r²SCAN predicts that Cs3PrN2 (Ibam) (remark: 4f moments left out) has a net spin moment of 0.00 μ_B/atom. SCAN+rVV10 gives BaSr2CaSe4 (Cmmm) a formation energy from the elements of -2.32 eV per atom. r²SCAN predicts that Hg2RhF8 (P-1) has an asymptotic Curie temperature of 3.2 K. r²SCAN predicts that TiMo3N4 (Pm-3m) has a Vzz(Ti) of 0.15 ×10²¹ V/m², an asymmetry parameter of the electric field gradient at Ti of 0.00, a Ti quadrupolar coupling constant CQ (absolute value) of 0.916 MHz, a Ti NQR frequency ν_NQR (highest line) of 0.196 MHz, a Vzz(Mo) of 3.79 ×10²¹ V/m² and an asymmetry parameter of the electric field gradient at Mo of 0.47. r²SCAN gives the (01-12) surface of Y3ZrO6 (R-3) (ending in YO2 over Y) an ESS − EV (filled surface states) of 0.20 eV and an azimuthally averaged tensile surface stress of 0.0 N/m. r2SCAN+U predicts that CsBaPuBr6 (P-31c) has a 5p-projected electron count per Cs site in the occupied bands of 6.0, a band center ε_5p − E_VBM of occupied Cs states of -7.39 eV, a 5p-projected electron count per Ba site in the occupied bands of 6.0, a band center ε_5p − E_VBM of occupied Ba states of -12.05 eV, a 6d-projected electron count per Pu site in the occupied bands of 1.9 and a 5f-projected electron count per Pu site in the occupied bands of 5.2. r2SCAN+U predicts that AlVO3 (P21/m) (at T = 300 K) has a 50% thermal conductivity accumulation frequency of 96 cm^-1 and a 90% thermal conductivity accumulation frequency of 265 cm^-1. r2SCAN with HSE06 band edges gives a fluorine-on-oxygen antisite in Hg2(AsO4)F (C2/c) (at (0.09, 0.06, 0.14), Wyckoff 8f, μi from equilibrium with the crystal's decomposition phases) a ΔEf(q = +1) with the Fermi energy at the VBM of -0.97 eV, a ΔEf(q = 0) with the Fermi energy at the VBM of 1.20 eV and a ΔEf(q = -1) with the Fermi energy at the VBM of 3.47 eV. HSE06 gives the (11-20) surface of CuInO3 (R3m) (5.1 Å film) (remark: doubtful: it includes the strain energy of another functional's geometry) a surface energy per unit area of 0.95 J m⁻². r²SCAN predicts that V4WFe5 (P4/mmm) has a spontaneous magnetization of 0.50 T and a P(EF) of 34 %. r2SCAN+U gives Co3Mn3V2O16 (P1) a net spin moment of 0.42 μ_B/atom. r²SCAN gives TiIr2 (Cmmm) (remark: without LO-TO splitting) a highest optical phonon frequency at Γ of 311 cm^-1. HSE06 gives Na2MnNpCl8 (P2/m) a largest unsigned sphere-projected magnetic moment among manganese sites of 4.41 Bohr magnetons and a largest unsigned sphere-projected magnetic moment among neptunium sites of 2.87 Bohr magnetons. r2SCAN+rVV10 with HSE06 band edges gives Fm-3m YB12(110) on Fm-3m LiI(110) (remark: this method failed a lab check: a barrier's change between two metals on one substrate) an Ec − EF at the interface of 2.58 eV and an EF − Ev at the interface of 2.38 eV. PBEsol gives GaAl2B2P5 (R3m) (remark: doubtful) an ε(0) of 11.1. r²SCAN gives Sr2Rh2Al (C2/c) a 4d-projected electron count per Rh site in the occupied bands of 8.8, a centroid of the occupied Rh 4d PDOS (EF = 0) of -1.90 eV, a 3p-projected electron count per Al site in the occupied bands of 2.1 and a centroid of the occupied Al 3p PDOS (EF = 0) of -2.61 eV. r2SCAN+rVV10 shifted to the HSE06 gap gives Ba3Ge2P4 (C2/c) a calculated absorption threshold measured from the band-gap energy of 0.38 eV, a photon energy at which the direct absorption coefficient reaches 10 μm⁻¹ of 2.04 eV, an absorption coefficient at 589 nm from direct transitions of 11 per μm and an ideal PCE at 0.5 μm absorber thickness (direct transitions only) of 21.5 %. PBEsol predicts that FeCo4In5 (P4/mmm) has an a-axis lattice constant of 3.056 Å, a lattice parameter c of 15.79 Å, a crystallographic density Dx of 9.745 g/cm3 and a mean distance to the closest neighbouring atom of 2.668 Å. r2SCAN+rVV10 gives Tl2InGaTe4 (I-42m) a mean atoms-in-molecules (AIM) basin volume for Tl of 29.1 Å³, a mean atoms-in-molecules (AIM) basin volume for In of 22.1 Å³, a mean atoms-in-molecules (AIM) basin volume for Ga of 17.2 Å³ and a mean atoms-in-molecules (AIM) basin volume for Te of 39.1 Å³. r2SCAN+rVV10 shifted to the HSE06 gap gives C10H12CdN10O12 (P-1) a refractive index extrapolated to infinite wavelength of 1.75, a clamped-ion dielectric permittivity ε(∞) of 3.07, an index of refraction n for 589 nm light of 1.79, a long-wavelength birefringence of 0.439, a Δn(589 nm) of 0.483 and an Abbe number Vd of 28. r2SCAN shifted to the HSE06 gap predicts that Cs2Tl3NpO6 (C2/m) has a RI at 589 nm (vibration direction 9° from a) of 2.14, a RI at 589 nm (along b) of 2.16 and a 589 nm index of refraction with vibration direction nearly normal to (001) of 2.24. r2SCAN+rVV10 gives C22H24Eu2O16 (P-1) a bulk modulus K of 30 GPa. HSE06 predicts that aluminum replacing tin in O0.6667Sn0.3333 glass (remark: this method failed its lab check; a learned potential made the glass) has a σ of ε(0/-1) − E_VBM over sites of 0.27 eV. r²SCAN gives NbCo2Pd (P4/mmm) an average volume per atom of 13.1 A^3/atom.